Calculated properties

Task: estimate the PBEsol+DMFT result for VSeS in Pm, monoclinic (same cell size and shape as TaSeS).
Answer: largest paramagnetic-state d-shell local moment at long times 0.666 μB, largest instantaneous d-shell magnetic moment 1.904 μB and mass enhancement m*/m 1.660

Task: estimate the PBEsol+DMFT result for MnSnF6 in P-1.
Answer: largest paramagnetic-state d-shell local moment at long times 4.903 μB and largest instantaneous d-shell magnetic moment 4.913 μB

Q: What does PBEsol+DMFT give for BaCaRuBO6 in F-43m (remark: not the ground state)?
A: The largest paramagnetic-state d-shell local moment at long times is 2.205 μB and the largest instantaneous d-shell magnetic moment is 2.560 μB.

Task: estimate the PBEsol+DMFT result for FeLaSi₃ in I4mm, tetragonal (-1.5% [110] uniaxial strain).
Answer: largest paramagnetic-state d-shell local moment at long times 0.178 μB, largest instantaneous d-shell magnetic moment 1.649 μB and mass enhancement m*/m 1.199

Task: estimate the PBEsol+DMFT result for CrAs₂Se₆ in R3, rhombohedral (under biaxial strain of +2.4% in the (0001) plane, other dimensions fixed).
Answer: largest paramagnetic-state d-shell local moment at long times 2.754 μB and largest instantaneous d-shell magnetic moment 3.101 μB

Task: estimate the PBEsol+DMFT result for CuBa₂O₄(001) surface in I4/mmm, tetragonal (film thickness 6.4 Å).
Answer: largest paramagnetic-state d-shell local moment at long times 0.059 μB, largest instantaneous d-shell magnetic moment 0.886 μB and mass enhancement m*/m 1.072

Q: What does PBEsol+DMFT give for CaMnBr5Cl in P1?
A: The largest paramagnetic-state d-shell local moment at long times is 3.404 μB and the largest instantaneous d-shell magnetic moment is 3.606 μB.

Q: What does PBEsol+DMFT give for Mn₂Sc₂CSi₂(100) surface in I4/mmm, tetragonal (film thickness 3.8 Å)?
A: The largest paramagnetic-state d-shell local moment at long times is 3.443 μB and the largest instantaneous d-shell magnetic moment is 3.610 μB.

Q: What does PBEsol+DMFT give for Ni3In2Sn in P6/mmm?
A: The largest paramagnetic-state d-shell local moment at long times is 0.062 μB, the largest instantaneous d-shell magnetic moment is 0.978 μB and the mass enhancement m*/m is 1.312.

Q: What does PBEsol+DMFT give for FeAu9Zn2 in P4/mmm?
A: The largest paramagnetic-state d-shell local moment at long times is 2.800 μB and the largest instantaneous d-shell magnetic moment is 2.869 μB.

Task: estimate the PBEsol+DMFT result for Ni₂SrP₂ in I4/mmm, tetragonal.
Answer: largest paramagnetic-state d-shell local moment at long times 0.063 μB, largest instantaneous d-shell magnetic moment 1.002 μB and mass enhancement m*/m 1.189

Task: estimate the PBEsol+DMFT result for Co₇Ti in Fm-3m, cubic (under biaxial strain of -2.25% in the (001) plane, other dimensions fixed).
Answer: largest paramagnetic-state d-shell local moment at long times 0.433 μB, largest instantaneous d-shell magnetic moment 1.616 μB and mass enhancement m*/m 1.678